{"formula": "monoclinic ZrSn2F8", "sg": "No. 12", "xc": "r²SCAN+rVV10", "remark": "elastically unstable", "second-order elastic constant C46 [GPa]": 10.3}
{"formula": "MnGa2TeS3", "sg": "P1", "xc": "r2SCAN meta-GGA", "second-order elastic constant C45 [GPa]": -1.2, "second-order elastic constant C46 [GPa]": -0.5, "second-order elastic constant C56 [GPa]": 2.8}
{"formula": "orthorhombic K2Ag2ZrSe4", "sg": "No. 21", "xc": "r²SCAN+rVV10", "second-order elastic constant C11 [GPa]": 54.3, "second-order elastic constant C12 [GPa]": 14.7, "second-order elastic constant C13 [GPa]": 14.0, "second-order elastic constant C22 [GPa]": 44.7, "second-order elastic constant C23 [GPa]": 14.3, "second-order elastic constant C33 [GPa]": 55.8}
{"formula": "C8H12O2", "sg": "P-1", "xc": "r²SCAN+rVV10", "second-order elastic constant C44 [GPa]": 10.5, "second-order elastic constant C55 [GPa]": 8.7, "second-order elastic constant C66 [GPa]": 5.6, "second-order elastic constant C14 [GPa]": -2.7, "second-order elastic constant C15 [GPa]": 3.5, "second-order elastic constant C16 [GPa]": 0.1}
{"formula": "CsTi2Cl7", "sg": "P21/m", "xc": "r²SCAN+U+rVV10", "second-order elastic constant C44 [GPa]": 8.9, "second-order elastic constant C55 [GPa]": 7.4, "second-order elastic constant C66 [GPa]": 8.4, "second-order elastic constant C15 [GPa]": 1.5, "second-order elastic constant C25 [GPa]": -0.5, "second-order elastic constant C35 [GPa]": 0.5}
{"formula": "tetragonal Mo4Rh5Zn", "sg": "No. 123", "xc": "r2SCAN meta-GGA", "second-order elastic constant C11 [GPa]": 513, "second-order elastic constant C12 [GPa]": 106, "second-order elastic constant C13 [GPa]": 187, "second-order elastic constant C33 [GPa]": 399, "second-order elastic constant C44 [GPa]": 167, "second-order elastic constant C66 [GPa]": 80.4}
{"formula": "triclinic C12H7ClFN3", "sg": "No. 2", "xc": "r²SCAN+rVV10", "second-order elastic constant C44 [GPa]": 6.2, "second-order elastic constant C55 [GPa]": 7.8, "second-order elastic constant C66 [GPa]": 6.3, "second-order elastic constant C14 [GPa]": 2.2, "second-order elastic constant C15 [GPa]": 4.0, "second-order elastic constant C16 [GPa]": 4.4}
{"formula": "Ca2Pt3ZnGa4", "sg": "P-4m2", "xc": "r2SCAN meta-GGA", "second-order elastic constant C11 [GPa]": 122, "second-order elastic constant C12 [GPa]": 74.3, "second-order elastic constant C13 [GPa]": 98.1, "second-order elastic constant C33 [GPa]": 156, "second-order elastic constant C44 [GPa]": 27.6, "second-order elastic constant C66 [GPa]": 23.9}